{"compound": "NbCoRhPt intermetallic", "space_group": "Pmmm, no. 47", "method": "DFT (r2SCAN)", "Nb 4d electron count per atom (filled states)": 4.1, "barycentre of the filled part of the Nb 4d band referenced to the Fermi energy [eV]": -3.53, "Co 3d electron count per atom (filled states)": 7.7, "barycentre of the filled part of the Co 3d band referenced to the Fermi energy [eV]": -2.32, "Rh 4d electron count per atom (filled states)": 8.3, "barycentre of the filled part of the Rh 4d band referenced to the Fermi energy [eV]": -3.27}
{"compound": "YbIr6Si4 (ytterbium iridium silicide)", "space_group": "P-6m2, no. 187", "method": "DFT (r2SCAN)", "Si 3p electron count per atom (filled states)": 2.7, "barycentre of the filled part of the Si 3p band referenced to the Fermi energy [eV]": -5.00}
{"compound": "Rb2Hg2SnBr8 (rubidium mercury tin bromide)", "space_group": "C2/m, no. 12", "method": "r²SCAN+rVV10", "Sn 5p electron count per atom (filled states)": 1.5, "Br 4p electron count per atom (filled states)": 5.5, "centre of gravity of the occupied Br 4p states with respect to the top of the valence band [eV]": -2.49}
{"compound": "CoRh5Ir6 intermetallic", "space_group": "Immm, no. 71", "method": "DFT (r2SCAN)", "Co 3d electron count per atom (filled states)": 7.6, "barycentre of the filled part of the Co 3d band referenced to the Fermi energy [eV]": -2.79, "Rh 4d electron count per atom (filled states)": 8.1, "barycentre of the filled part of the Rh 4d band referenced to the Fermi energy [eV]": -3.40, "Ir 5d electron count per atom (filled states)": 7.8, "barycentre of the filled part of the Ir 5d band referenced to the Fermi energy [eV]": -3.65}
{"compound": "NdHF10B2", "space_group": "P2_1/m, no. 11", "method": "DFT (r2SCAN)", "F 2p electron count per atom (filled states)": 5.5, "centre of gravity of the occupied F 2p states with respect to the top of the valence band [eV]": -2.13}
{"compound": "Ba4CoTa10O30 (barium cobalt tantalum oxide)", "space_group": "Imm2, no. 44", "method": "r²SCAN+U", "O 2p electron count per atom (filled states)": 5.0, "centre of gravity of the occupied O 2p states with respect to the top of the valence band [eV]": -2.54}
{"compound": "CsMnF4·2H2O", "space_group": "C2/c, no. 15", "method": "r²SCAN+U", "H 1s electron count per atom (filled states)": 0.3, "centre of gravity of the occupied H 1s states with respect to the top of the valence band [eV]": -7.36, "F 2p electron count per atom (filled states)": 5.7, "centre of gravity of the occupied F 2p states with respect to the top of the valence band [eV]": -3.40}
{"compound": "Sr3CrN4 (strontium chromium nitride)", "space_group": "Pbca, no. 61", "method": "DFT (r2SCAN)", "Cr 3d electron count per atom (filled states)": 4.2, "centre of gravity of the occupied Cr 3d states with respect to the top of the valence band [eV]": -3.06, "N 2p electron count per atom (filled states)": 4.4, "centre of gravity of the occupied N 2p states with respect to the top of the valence band [eV]": -1.80}
{"compound": "In3SnI5 (indium tin iodide)", "space_group": "C2/c, no. 15", "method": "r²SCAN+rVV10", "I 5p electron count per atom (filled states)": 5.2, "centre of gravity of the occupied I 5p states with respect to the top of the valence band [eV]": -2.14}
{"compound": "KTlF2 (potassium thallium fluoride)", "space_group": "P2_1/m, no. 11", "method": "DFT (r2SCAN)", "F 2p electron count per atom (filled states)": 5.7, "centre of gravity of the occupied F 2p states with respect to the top of the valence band [eV]": -2.82}
{"compound": "Hf4GaSnC2 (hafnium gallium tin carbide)", "space_group": "P-6m2, no. 187", "method": "DFT (r2SCAN)", "Sn 5s electron count per atom (filled states)": 1.4, "barycentre of the filled part of the Sn 5s band referenced to the Fermi energy [eV]": -7.89, "Sn 5p electron count per atom (filled states)": 2.7, "barycentre of the filled part of the Sn 5p band referenced to the Fermi energy [eV]": -3.43, "C 2p electron count per atom (filled states)": 3.3, "barycentre of the filled part of the C 2p band referenced to the Fermi energy [eV]": -3.76}
{"compound": "BaGa2HfCl8 (barium gallium hafnium chloride)", "space_group": "P2/m, no. 10", "method": "r²SCAN+rVV10", "Cl 3p electron count per atom (filled states)": 5.5, "centre of gravity of the occupied Cl 3p states with respect to the top of the valence band [eV]": -2.86}